DFT results

DFT (r2SCAN) gives Zr2Pt2Al in P4/mbm an absolute value of the nuclear quadrupole coupling constant of aluminum of 5.69 MHz and a highest nuclear quadrupole resonance frequency of aluminum of 1.71 MHz. hybrid DFT (HSE06) gives monoclinic Rb₃TbEr₂S₆ in C2/m (remark: 4f levels left out) a computed Eg of 3.21 eV. r²SCAN with spin–orbit coupling gives holes in MgHfF6 in R-3 (remark: The holes are so heavy that they may hop rather than move in bands, which the calculation assumes) a Seebeck coefficient α for a doping density of 1e+18/cm³ at 900 K of 921 μV/K, a Seebeck coefficient α for a doping density of 1e+19/cm³ at 900 K of 723 μV/K, a Seebeck coefficient α for a doping density of 1e+20/cm³ at 900 K of 524 μV/K and a Seebeck coefficient α for a doping density of 1e+21/cm³ at 900 K of 326 μV/K. DFT (r2SCAN) predicts that V2Mo8Al in C2/m has a rigidity modulus of 94.2 GPa, an E of 250 GPa, a ν of 0.33, a ρ_calc of 8.99 g cm⁻³, a K of 239 GPa and a Ranganathan–Ostoja-Starzewski anisotropy index of 0.08. DFT (r2SCAN) predicts that ZnInHfN3 in Pm has a mean atomic volume of 13.3 Å^3/atom. r²SCAN+rVV10 predicts that trigonal LaAl₃Br₁₂ in P3₁21 has a rigidity modulus of 4.7 GPa, an E of 12.1 GPa, a ν of 0.29, a ρ_calc of 3.46 g cm⁻³, a K of 9.4 GPa and a Ranganathan–Ostoja-Starzewski anisotropy index of 0.32. optPBE-vdW predicts that tetragonal ScTaPd₆ in P4/mmm has a density of states N(E) averaged over approximately EF ± 0.4 eV of 0.506 states/eV per atom. hybrid DFT (HSE06) predicts that monoclinic AcBeNpN₃ in P2₁/m has a computed Eg of 0.85 eV.